DFT results

[DFT (r2SCAN)] Ti2Co2Pt [Cmcm]: quadrupole coupling size (Co) = 23.3 MHz, highest NQR line (Co) = 4.73 MHz
[DFT (r2SCAN)] tetragonal intermetallic TiPt4 [P4/mmm, #123]: formation energy = -0.76 eV/atom
[DFT (r2SCAN)] LaZn6Ga2 [P4/mmm]: electrons per atom (filled shells, La 5d) = 2.5, band centre from the Fermi level (filled shells, La 5d) = -2.52 eV, electrons per atom (filled shells, La 4f) = 0.2, band centre from the Fermi level (filled shells, La 4f) = -1.52 eV, electrons per atom (filled shells, Zn 3d) = 10, band centre from the Fermi level (filled shells, Zn 3d) = -7.92 eV
[DFT (r2SCAN)] orthorhombic intermetallic Ni7Zn2Ga3 [Fmmm, #69]: field gradient Vzz (Zn) = -1.94 ×10²¹ V/m², field gradient's asymmetry (Zn) = 0.07, quadrupole coupling size (Zn) = 5.73 MHz, highest NQR line (Zn) = 1.72 MHz